Q: What does r2SCAN give for the (110) surface of PtSbP (P213)?
A: The E_surf is 1.4 J m⁻².

Q: What does HSE06 give for the (001) surface of BaTeSe3 (Pnma) (ending in Se over Ba, from the bulk band edges)?
A: The E_vac − E_VBM is 5.0 eV.